First-principles data

According to r2SCAN, BaPt2Al2 in P21/c has a field gradient Vzz (Ba) of 9.21 ×10²¹ V/m², a field gradient's asymmetry (Ba) of 0.95, a quadrupole coupling size (Ba) of 52.6 MHz and a highest NQR line (Ba) of 30.0 MHz.

At the r2SCAN level, SrAuGe in P63/mmc shows a field gradient Vzz (Sr) of -2.14 ×10²¹ V/m², a field gradient's asymmetry (Sr) of 0.00, a quadrupole coupling size (Sr) of 15.8 MHz, a highest NQR line (Sr) of 2.63 MHz, a field gradient Vzz (Ge) of -1.73 ×10²¹ V/m² and a field gradient's asymmetry (Ge) of 0.00.

According to r2SCAN, SrNi4Zn8 in I4/mmm has an absorption of a small sphere in water (400 to 700 nm) of 16 μm²/μm³ and an absorption of a small sphere in water (700 to 1350 nm) of 5.5 μm²/μm³.

At the r2SCAN+rVV10 level, Na2LiFeN2 in Ibam shows an exfoliation energy of 30.0 meV/Å², an exfoliation energy of 58 meV/atom, a layer states at Fermi level of 0.36 per eV per atom, a layer work function of 2.55 eV and a layer thickness between outermost nuclei of 4.45 Å.